Ga3Al5PAs7 (space group Pm) | GGA-PBEsol | harmonic average of the effective mass of holes over crystal directions 0.198 m₀
GaAs (space group P63/mmc), on the lattice of AlAs | GGA-PBEsol | phonon contribution to the basal-plane electrical resistivity at 300 K 22.57 micro-ohm cm | c-axis electron-phonon resistivity at 300 K 18.62 micro-ohm cm | total EPC strength λ 0.804 | mean free path l$_e$ of conduction electrons at 300 K 5.449 nm